Calculated properties

1. tetragonal Sr$_5$OSe$_4$ (I4): r²SCAN+rVV10 m$_e$* (DOS) 1.2 m_0, N$_C$ (300 K) 3.2e+19 cm⁻³, energy separation between the two lowest conduction bands 0.43 eV, effective hole mass 0.94 m_0, hole DOS effective mass 1.8 m_0, valence-band effective DOS at 300 K 6e+19 cm⁻³
2. hexagonal ZnS(0001)A [4H polytype] covered by Nb$_3$Pt(111): r²SCAN+rVV10 minimum interfacial distance 2.36 Å, dipole potential step across the interface -0.58 eV
3. monoclinic NiGe$_3$ (C2/m): r²SCAN volume per atom 17.8 Å³/atom
4. orthorhombic Cu$_3$VO$_6$ (Cmc2$_1$): r²SCAN+U formation enthalpy -1.23 eV per atom
5. orthorhombic Ca$_2$MnWN$_4$ (Pmn2$_1$), at 600 K: r²SCAN median phonon mean free path for heat conduction 27 nm, median v$_g$ (heat carriers) 2.9 km/s, κ-weighted median phonon relaxation time 8.4 ps
6. hexagonal Ba$_3$Rh(CN)$_3$ (P6$_3$/m): G0W0@r²SCAN (with r²SCAN's spin-orbit coupling added) smallest direct bandgap in single-shot GW (G₀W₀) with spin–orbit effects 1.88 eV, smallest vertical gap minus band gap by single-shot GW including spin-orbit effects 0.58 eV
7. Pb₂USe₄ (#55): r²SCAN+rVV10 Pb 6s orbital occupancy per atom 1.9, VBM-referenced center of mass of the occupied Pb 6s partial DOS -7.73 eV, Pb 6p orbital occupancy per atom 1.6, U 6d orbital occupancy per atom 2.3, U 5f orbital occupancy per atom 2.9, VBM-referenced center of mass of the occupied U 5f partial DOS -0.81 eV
8. β-BaZr(PO$_4$)$_2$, missing O atom (v$_\text{O}$), site 2d at 1/3 2/3 0.05, in the growth that favours it most: r²SCAN with HSE06 band edges (remark: further charges may be stable; The perfect crystal gains by a distortion that a defect or a carrier set off in another calculation, so it is probably unstable at 0 K, and these numbers are for the undistorted form) formation energy in the +2 charge state with the Fermi level at the valence band maximum -4.09 eV, formation energy in the +1 charge state with the Fermi level at the valence band maximum -1.88 eV, formation energy in the 0 charge state with the Fermi level at the valence band maximum 0.91 eV